1. amorphous Zr66Ni34: r2SCAN (remark: a learned potential made the glass) electrical resistivity at 300 K from the Kubo-Greenwood formula 161 μΩ cm
2. amorphous tungsten-silicon (68 at.% W and 32 at.% Si): r2SCAN (remark: a learned potential made the glass) electrical resistivity at 300 K from the Kubo-Greenwood formula 169 μΩ cm
3. amorphous Mo49Si29Al22: r2SCAN (remark: a learned potential made the glass) electrical resistivity at 300 K from the Kubo-Greenwood formula 215 μΩ cm